Calculated properties

Cu2ScMg [Fm-3m, no. 225], under biaxial strain of -2% in the (111) plane
functional: SevenNet-l3i5 (machine-learned potential)
lowest optical phonon at the zone centre (negative if imaginary): 115.4 cm⁻¹

Ga4Ta4Sc3Hf [I4mm, no. 107], -3% strain applied along the [100] axis
functional: r2SCAN
lowest optical phonon at the zone centre (negative if imaginary): 51.12 cm⁻¹

Al2ZnSc3 [P4/mmm, no. 123], under biaxial strain of +3% in the (110) plane
functional: HSE06
lowest optical phonon at the zone centre (negative if imaginary): 113.0 cm⁻¹

CaRu2Ge2 [I4/mmm]
functional: r2SCAN
lowest optical phonon at the zone centre (negative if imaginary): 129.3 cm⁻¹
resistivity from phonons at 300 K (in the basal plane): 22.59 μΩ cm
resistivity from phonons at 300 K (along c): 44.86 μΩ cm
electron-phonon coupling constant λ: 0.203
electrons' mean free path at 300 K: 9.437 nm

Sc3LaO6 [R-3, no. 148]
functional: r2SCAN
lowest optical phonon at the zone centre (negative if imaginary): 74.12 cm⁻¹
mean lattice thermal conductivity at 300 K: 4.481 W/(m K)
lattice thermal conductivity across the c axis at 300 K: 5.045 W/(m K)
mean lattice thermal conductivity at 300 K with a single isotope of each element: 4.481 W/(m K)

inverse spinel Cd2SnO4 [Imma]
functional: PBEsol
lowest optical phonon at the zone centre (negative if imaginary): 57.96 cm⁻¹
mean lattice thermal conductivity at 300 K: 8.236 W/(m K)
mean lattice thermal conductivity at 300 K with a single isotope of each element: 8.356 W/(m K)

ordered MgSe0.125Te0.875 [P3m1, no. 156]
functional: PBEsol
lowest optical phonon at the zone centre (negative if imaginary): 17.31 cm⁻¹

Ba2Sr3Pd [Immm], -1.6% biaxial strain in the (001) plane
functional: r2SCAN
lowest optical phonon at the zone centre (negative if imaginary): 30.02 cm⁻¹

MgAl2O4 spinel [Fd-3m], -4.5% uniaxial strain along [111]
functional: PBEsol
lowest optical phonon at the zone centre (negative if imaginary): 245.3 cm⁻¹
mean lattice thermal conductivity at 300 K: 37.51 W/(m K)
lattice thermal conductivity across the c axis at 300 K: 36.29 W/(m K)
lattice thermal conductivity along the c axis at 300 K: 39.96 W/(m K)
mean lattice thermal conductivity at 300 K with a single isotope of each element: 37.96 W/(m K)
lab value: unstrained MgAl2O4 (spinel, Fd-3m): thermal conductivity = 15.1 W/(m K) (ceramic), thermal conductivity = 14.6 W/(m K) (300 K)

SrBa2As2 [P-3m1, no. 164], under biaxial strain of -0.75% in the (0001) plane
functional: PBEsol
lowest optical phonon at the zone centre (negative if imaginary): 69.62 cm⁻¹

AsFCl2 [Cm, no. 8], under an applied pressure of 3 GPa
functional: HSE06+D3(BJ)
lowest optical phonon at the zone centre (negative if imaginary): 85.70 cm⁻¹

PtCoBaP2 [I-4m2, no. 119], cell parameters taken from BaCoNiP2
functional: HSE06
remark: doubtful
lowest optical phonon at the zone centre (negative if imaginary): 102.0 cm⁻¹